tetragonal Sr₃CaHg₂Sn₂ (P4̄m2, #115) was studied in DFT (PBE), where its unit cell volume (8 atoms) equals 256.3 Å³.
Within r2SCAN+rVV10, tetragonal MgCd₄S₅ (I4̄m2, #119) is found to have a unit cell volume of 490.0 Å³ and a number of formula units Z of 2.
Within DFT (PBEsol), rhombohedral Cs₅AuAs₂ (R3̄m, #166) is found to have a unit cell volume (hexagonal axes, 24 atoms) of 921.6 Å³ and a volume per atom of 38.40 Å³.
Within DFT (r2SCAN), γ-TiCu (P4/nmm) is found to have a unit cell volume (4 atoms) of 56.40 Å³.
monoclinic Mn₃Hf₂N₄ (Cm, #8) was studied in DFT (r2SCAN), where its unit cell volume equals 220.7 Å³ and its number of atoms in the cell equals 18.
μ-W₆Co₇ was studied in DFT (PBE), where its unit cell volume (hexagonal axes, Z = 3) equals 499.6 Å³ and its volume per atom equals 12.81 Å³.
Within DFT (r2SCAN), rhombohedral Sc₂In₂S (R3̄m, #166) is found to have a unit cell volume (hexagonal axes, Z = 3) of 338.7 Å³.
monoclinic Cu₃(PO₄)₂ (P2₁/c, #14) was studied in DFT (r2SCAN), where its unit cell volume (26 atoms) equals 273.3 Å³ and its volume per atom equals 10.51 Å³.